Simulation summary

When CuCd<sub>2</sub>GaS<sub>4</sub> (I-42m, #121) (-1% uniaxial strain along [001]) is calculated with GLLB-SC, the calculated energy band gap is 2.04 eV.

When Nb5Pd2 (I4/mmm) is calculated with HSE06 hybrid DFT, the calculated energy band gap is 0.00 eV.

We ran HSE06 hybrid DFT on CaAgAs (Pnma, #62) and found that its calculated energy band gap is 0.42 eV.

We ran MS-PBEl on NbVB<sub>2</sub> (P2<sub>1</sub>/m, #11) (P21/m order with 40% unlike pairs) and found that its calculated energy band gap is 0.00 eV.

We ran r2SCAN meta-GGA on Mo2Ni5Ir2 (P-1) and found that its calculated energy band gap is 0.00 eV.

We ran HSE06 hybrid DFT on K<sub>2</sub>PdVS<sub>4</sub> (Fddd, #70) and found that its calculated energy band gap is 0.66 eV.

We ran HSE06 hybrid DFT on Ca2MnAlO5 (Ima2) and found that its calculated energy band gap is 0.41 eV.

We ran evGW0@PBEsol on LaScTa2O8 (C2) and found that its calculated energy band gap is 5.95 eV.

When Pd<sub>5</sub>RhCo<sub>10</sub> (C222, #21) is calculated with DFT (PBEsol), the calculated energy band gap is 0.00 eV.

We ran r2SCAN+U on Sr<sub>8</sub>CoMn<sub>7</sub>Se<sub>8</sub>O<sub>48</sub> (P312, #149) and found that its calculated energy band gap is 1.86 eV.

We ran GW (G₀W₀@r2SCAN) on BaSrO<sub>2</sub> (R-3m, #166) and found that its calculated energy band gap is 4.63 eV.

We ran r2SCAN0 on orthorhombic ZnSiN2 (Pna21) and found that its calculated energy band gap is 6.00 eV.

We ran MGGAC on aluminum arsenate (C222<sub>1</sub>, #20) and found that its calculated energy band gap is 5.47 eV.

We ran HSE06 hybrid DFT on C<sub>3</sub>H<sub>6</sub>N<sub>4</sub>O (P2<sub>1</sub>/c, #14) and found that its calculated energy band gap is 6.22 eV.

When Cu<sub>3</sub>InGa<sub>2</sub>Te<sub>6</sub> (Cm, #8) is calculated with HSE06 hybrid DFT, the calculated energy band gap is 0.00 eV.

When Zn<sub>2</sub>TeF<sub>8</sub> (C2/m, #12) is calculated with HSE06 hybrid DFT, the calculated energy band gap is 3.88 eV.

We ran HSE06 hybrid DFT on AgZr<sub>6</sub>N<sub>4</sub> (Cmcm, #63) and found that its calculated energy band gap is 0.00 eV.

When LaIr (R-3m) is calculated with HSE06 hybrid DFT, the calculated energy band gap is 0.00 eV.

When Al<sub>6</sub>MoO<sub>12</sub> (R-3, #148) is calculated with DFT-LDA, the calculated energy band gap is 2.55 eV.

We ran HSE06 hybrid DFT on Tl3AsSe3 (R3m) and found that its calculated energy band gap is 1.02 eV. In the lab, it shows a band gap of 1.3 eV.

We ran HSE06 hybrid DFT on a (110)-oriented surface of Hf<sub>3</sub>Pd<sub>5</sub> (P4/mmm, #123) (9.6 Å film) and found that its calculated energy band gap is 0.00 eV.

We ran DFT (PBEsol) on CaRh<sub>2</sub>GaSi (I4mm, #107) (at 10 GPa) and found that its calculated energy band gap is 0.00 eV.

When Sc6SnSi2Te3 (C2/m) is calculated with rev-vdW-DF2, the calculated energy band gap is 0.00 eV.

We ran r2SCAN+rVV10 on C3H3F3LiNO3S (#14) and found that its calculated energy band gap is 6.75 eV.